DFT results

At the PBEsol+DMFT level, CoNi2Te2 in Ibam shows a linear specific heat coefficient γ of 8.795 mJ/(mol K²). According to DFT (r2SCAN), Co₂ZnGe₂ in Pmma has a convex hull distance ΔE_hull of 67 meV per atom, an atomisation energy per atom of 3.76 eV atom⁻¹, a DOS at the Fermi level of 0.33 per eV per atom, a Sommerfeld constant without mass enhancement of 3.95 mJ/(mol K²) and a ρ of 8.32 g cm⁻³. At the DFT (r2SCAN) level, MgSi₂B₁₂ in Pnma shows a heat capacity at 50 K and constant volume of 6 J/(mol K), a heat capacity at 100 K and constant volume of 32 J/(mol K), a heat capacity at 200 K and constant volume of 114 J/(mol K), a heat capacity at 298 K and constant volume of 190 J/(mol K), a heat capacity at 600 K and constant volume of 306 J/(mol K) and a heat capacity at 1000 K and constant volume of 346 J/(mol K). At the PET-MAD, harmonic, on a structure that the potential relaxed and DFT didn't level, HfSi₆ in Cmcm shows a first phononic band gap edge ratio from a machine-learned interatomic potential (upper/lower, 1 when there is no gap) of 1, a zero-point vibrational energy (ZPVE) from a machine-learning interatomic potential of 54.3 meV per atom and a vibrational entropy at 298 K from a machine-learning potential of 161.7 J/(mol K). According to DFT (r2SCAN), Ir₄Zn₂SnGe in P4/mmm has a convex hull distance ΔE_hull of 82 meV per atom, an atomisation energy per atom of 5.02 eV atom⁻¹, a DOS at the Fermi level of 0.31 per eV per atom, a Sommerfeld constant without mass enhancement of 5.92 mJ/(mol K²), a ρ of 15.6 g cm⁻³ and a DFT+SOC formation energy of -0.168 eV atom⁻¹. According to r2SCAN+U, Y₂FeAlO₆ in P2₁/c has a vib. entropy (50 K) of 6 J/(mol K), a vib. entropy (100 K) of 33 J/(mol K), a vib. entropy (200 K) of 105 J/(mol K), a vib. entropy (298 K) of 172 J/(mol K), a vib. entropy (600 K) of 321 J/(mol K) and a vib. entropy (1000 K) of 442 J/(mol K). At the DFT-PBEsol level, NbPtSi in Pnma shows a wavenumber of the lowest-lying optical phonon at the Brillouin zone centre (negative if imaginary) of 82.61 cm-1, a mean coefficient of linear thermal expansion at T = 300 K of 7.561 10⁻⁶/K, a Grüneisen coefficient at a temperature of 300 K of 2.107, a C_p(300 K) of 69.51 J/(mol K) and a S(298.15 K) of 89.79 J/(mol K). According to PBEsol+DMFT, C15 TiCr₂ has a linear specific heat coefficient γ of 4.509 mJ/(mol K²). At the DFT (r2SCAN) level, amorphous Fe78B15Zr7 (remark: a learned potential made the glass) shows a vibrational entropy at 300 K of 3.21 k_B per atom and a vibrational zero-point energy of 44.5 meV per atom. According to DFT (r2SCAN), delafossite YCuO2 in R-3m has a vib. entropy (50 K) of 10.4 J/(mol K), a vib. entropy (100 K) of 30.8 J/(mol K), a vib. entropy (200 K) of 68.0 J/(mol K), a vib. entropy (298 K) of 97.6 J/(mol K), a vib. entropy (600 K) of 159.6 J/(mol K) and a vib. entropy (1000 K) of 208.8 J/(mol K). According to DFT (r2SCAN), Mg₂Al₃Sn in R3̄m has a convex hull distance ΔE_hull of 204 meV per atom, an atomisation energy per atom of 2.84 eV atom⁻¹, a DOS at the Fermi level of 0.42 per eV per atom, a Sommerfeld constant without mass enhancement of 6.00 mJ/(mol K²), a ρ of 3.35 g cm⁻³ and a DFT+SOC formation energy of 0.074 eV atom⁻¹. At the r2SCAN+rVV10 level, Rb₃K₂SrBr₆ in C2/m shows a convex hull distance ΔE_hull of 67 meV per atom, an atomisation energy per atom of 3.16 eV atom⁻¹, a DOS at the Fermi level of 0.21 per eV per atom, a Sommerfeld constant without mass enhancement of 5.9 mJ/(mol K²) and a ρ of 3.20 g cm⁻³. At the PBEsol+DMFT level, Ti₃Pt₁₂Cu in P4/mmm shows a linear specific heat coefficient γ of 26.70 mJ/(mol K²). At the DFT (r2SCAN) level, NiPd2Sb6 in P-31m shows a convex hull distance ΔE_hull of 73 meV per atom, an atomisation energy per atom of 3.35 eV atom⁻¹, a DOS at the Fermi level of 0.37 per eV per atom, a Sommerfeld constant without mass enhancement of 7.83 mJ/(mol K²), a ρ of 7.98 g cm⁻³ and a DFT+SOC formation energy of -0.218 eV atom⁻¹. According to DFT (r2SCAN), Sc3IrAl3Ge2 in P-62m has a convex hull distance ΔE_hull of 0.0 meV per atom, an atomisation energy per atom of 5.15 eV atom⁻¹, a DOS at the Fermi level of 0.27 per eV per atom, a Sommerfeld constant without mass enhancement of 5.76 mJ/(mol K²), a ρ of 5.86 g cm⁻³ and a DFT+SOC formation energy of -0.957 eV atom⁻¹. According to DFT (r2SCAN), Hf4CoGe in P4/mcc has a convex hull distance ΔE_hull of 69 meV per atom, an atomisation energy per atom of 6.10 eV atom⁻¹, a DOS at the Fermi level of 1.13 per eV per atom, a Sommerfeld constant without mass enhancement of 15.96 mJ/(mol K²), a ρ of 12.56 g cm⁻³ and a DFT+SOC formation energy of -0.434 eV atom⁻¹.